DFT results

C12H10N4 (P21/c) by r2SCAN+rVV10 -> bulk modulus B 14 GPa
ordered Ba2.5Sr0.5As2 (Immm, #71) by r2SCAN+rVV10 -> reflectance at 450 nm 35 %, reflectance at 550 nm 34 %, reflectance at 633 nm 31 %, reflectance at 650 nm 31 %
Sc2MgPd4Ga (R-3m, #166) by r2SCAN meta-GGA -> shear modulus 34.4 GPa, Young's modulus E 94.5 GPa, Poisson's ratio (μ) 0.37, ρ 7.74 g/cm^3, incompressibility K 125 GPa, universal anisotropy index (5G_V/GR + KV/KR − 6) 1.3
Ga4GeSb2Se (I-42m, #121) by HSE06 hybrid DFT -> computed bandgap 0.72 eV